With r2SCAN, we obtain for HfRuGe (space group P-62m) a magnetic moment per atom of 0.00 μB/atom.